{"formula": "tetragonal La2CoO4", "sg": "I4/mmm, No. 139", "xc": "r²SCAN+U", "bulk modulus K [GPa]": 153}
{"formula": "trigonal KLiSO4", "xc": "r²SCAN", "Fröhlich coupling constant α for electrons": 3.70, "electron polaron binding energy [meV]": 192, "polaron mass for electrons [m₀]": 1.4, "Fröhlich electron-phonon coupling parameter for holes": 9.57, "average LO phonon energy [meV]": 49}
{"formula": "Gd6IrO12", "sg": "R-3", "xc": "r²SCAN and PBEsol+U", "highest polar LO phonon frequency [cm⁻¹]": 628}
{"formula": "monoclinic KCaBeBr5", "sg": "C2/c, No. 15", "xc": "HSE", "calculated band gap [eV]": 5.89}
{"formula": "rock salt-derived Mg2NbN3", "sg": "C2/m, No. 12", "xc": "r²SCAN", "E above hull [meV per atom]": 17, "cohesive energy [eV per atom]": 5.26, "volumetric mass density [g/cm³]": 4.88}
{"formula": "hexagonal SrSb2O6", "sg": "P6_3/mcm, No. 193", "case": "at 600 kelvin", "xc": "r²SCAN", "phonon frequency below which 50% of the heat is carried for a grain size of 100 nm [cm⁻¹]": 85, "phonon frequency below which 90% of the heat is carried for a grain size of 100 nm [cm⁻¹]": 301}
{"formula": "Bi3O4F", "sg": "P2/c", "xc": "HSE", "calculated minimum vertical gap between the valence and conduction bands [eV]": 3.60, "calculated band gap including spin-orbit coupling [eV]": 3.18, "calculated E_g^dir (with SOC) [eV]": 3.43}
{"formula": "monoclinic CsNaZnTe2", "sg": "C2/c, No. 15", "xc": "r²SCAN+rVV10 shifted to the HSE06 gap", "calculated absorption onset relative to the band gap [eV]": 0.14, "direct-transition absorption onset at α = 10 × 10⁴ cm⁻¹ [eV]": 3.30, "optical absorption coefficient for vertical transitions at a wavelength of 589 nm [per μm]": 0.00, "ideal solar conversion efficiency of a 0.5 micron thick PV cell without phonon-assisted absorption [%]": 6.2}
{"formula": "orthorhombic Y2Co5Ge4", "sg": "Fmmm, No. 69", "xc": "r²SCAN", "formation energy [eV per atom]": -0.37}
{"formula": "Zr2AsSe2", "sg": "R-3m", "xc": "r²SCAN+rVV10", "bulk modulus K [GPa]": 48}
{"formula": "Pb3Ga2Cl8", "sg": "C2/m", "xc": "r²SCAN+rVV10", "formation energy [eV per atom]": -1.16}
{"formula": "SrGa2O4", "sg": "P21/c", "xc": "HSE", "calculated band gap [eV]": 4.93, "lab value": "SrGa2O4 (phase not stated): optical gap 4.7 eV (optical absorption)"}
{"formula": "Ta2Ni3S8", "sg": "Pbam", "case": "Tm on Ni's site, site 4g at 0.15 0.27 0", "xc": "r²SCAN with HSE06 band edges", "remark": "further charges may be stable", "unpaired electron count excluding 4f shells at charge +1": 0.00, "unpaired electron count excluding 4f shells at charge 0": 1}
{"formula": "ordered Hf0.5Zr0.5O2", "sg": "P-1, No. 2", "case": "at 600 kelvin", "xc": "r²SCAN", "median mean free path of heat-carrying phonons [nm]": 14, "thermal-conductivity-weighted median phonon group velocity [km s⁻¹]": 3.1, "median heat-carrier lifetime [ps]": 4.3}
{"formula": "SrBa3S4", "sg": "P4/mmm", "xc": "r²SCANh", "calculated E_g (direct) [eV]": 3.170}
{"formula": "HgBiSb", "sg": "C2/m", "xc": "r²SCAN+rVV10", "number of 5s electrons per antimony atom in filled states": 1.8, "E_F-referenced center of mass of the occupied Sb 5s partial DOS [eV]": -9.10, "number of 5p electrons per antimony atom in filled states": 3.5, "E_F-referenced center of mass of the occupied Sb 5p partial DOS [eV]": -2.71}
{"formula": "Zn4SSeTe2", "sg": "R3m", "xc": "rMS-RPBEl", "directionally averaged hole effective mass (harmonic mean) [m₀]": 0.251}
{"formula": "Ca2ZnSb2", "sg": "Cmc21", "xc": "r²SCAN", "refractive index n_a (E ∥ a)": 3.373, "index of refraction for b-polarized light": 3.324, "refractive index for light polarized along the c axis": 3.295}
{"formula": "monoclinic ordered Mg0.25Cd0.5Zn0.25Se", "sg": "Pm, No. 6", "xc": "DD-RSH-CAM", "calculated band gap [eV]": 2.62}
{"formula": "trigonal InSiSe3", "sg": "P-31m, No. 162", "xc": "HSE06 with spin–orbit coupling", "n_i(900 K) [cm⁻³]": 2.3e+15}
{"formula": "tetragonal CaIr4Sn6", "sg": "I-42m, No. 121", "xc": "r²SCAN", "Ir–Sn nearest-neighbor distance [Å]": 2.59, "Ca–Ir nearest-neighbor distance [Å]": 3.23}
{"formula": "hexagonal KNi2In9", "sg": "P6/mmm, No. 191", "xc": "r²SCAN", "bulk modulus K [GPa]": 51}
{"formula": "Rb4Ge3B6O17", "sg": "Cc", "xc": "r²SCAN", "E above hull [meV per atom]": 0.0, "cohesive energy [eV per atom]": 5.67, "volumetric mass density [g/cm³]": 3.66}
{"formula": "ordered inverse spinel MgGa2O4", "sg": "P4_122, No. 91", "case": "at 300 kelvin", "xc": "r²SCAN", "κ_L [W/mK]": 28, "lattice thermal conductivity without isotope scattering [W/mK]": 28, "κ_L at 100 nm grain size [W/mK]": 9.9, "lattice thermal diffusivity [mm²/s]": 9.4, "isochoric heat capacity Cv [MJ/(m³ K)]": 2.99, "C_v-weighted anharmonic phonon linewidth as % of frequency": 0.96, "lab value": "MgGa2O4 (spinel, Fd-3m): thermal conductivity 16.26 W/(m K) (single crystal, 298 K)"}
{"formula": "orthorhombic CuGa2AsSe2", "sg": "Cmc2_1, No. 36", "xc": "r²SCAN", "ε(0)": 15.4}
{"formula": "Mn2GaCrS4", "sg": "P21/m", "xc": "r²SCAN", "remark": "the magnetic order is undecided", "magnetic moment [μB/atom]": 0.00}
{"formula": "rhombohedral LuCo3", "sg": "R-3m, No. 166", "xc": "optB86b-vdW", "a-axis length [Å]": 4.876, "c [Å]": 23.880, "lab value": "a = 4.955, c = 24.101 Å (PuNi3 type, X-ray diffraction)"}
{"formula": "LiNdCu2O4", "sg": "P42/mmc", "xc": "r²SCAN", "maximum spin polarization of the current over all directions [%]": 0.00, "largest altermagnetic splitting between spin-up and spin-down bands [eV]": 0.00, "avg. altermagnetic splitting ΔE_avg [eV]": 0.000, "energy of the lowest non-altermagnetic order relative to the lowest altermagnetic order [meV per magnetic atom]": -33.3}
{"formula": "tetragonal TiNbMo6", "sg": "P4/mmm, No. 123", "xc": "MACE-MPA-0 (machine-learned potential)", "C44 [GPa]": 67.78, "Poisson's ratio (Voigt–Reuss–Hill average)": 0.340, "longitudinal sound speed in the polycrystalline material [km s⁻¹]": 6.520, "aggregate shear-wave velocity V_S [km s⁻¹]": 3.208, "Debye temperature from elastic constants [K]": 425.0}
{"formula": "orthorhombic ScZr3Co2(001) slab", "sg": "Cmme, No. 67", "xc": "r²SCAN", "remark": "on the Zr side of (001), nearest to Zr", "r2SCAN dissociative adsorption energy of H2 (adjacent fragments) [eV]": -1.87}
{"formula": "orthorhombic NiTiTe2", "sg": "Cmce, No. 64", "xc": "r²SCAN+rVV10", "mean interband ε″ (800–2500 nm)": 16}
{"formula": "monoclinic La2Rh2Ag", "sg": "P2/m, No. 10", "case": "under biaxial strain of +2.4% in the (001) plane, other dimensions fixed", "xc": "r²SCAN", "remark": "without LO-TO splitting", "maximum zone-center phonon frequency (no LO-TO splitting) [cm⁻¹]": 153}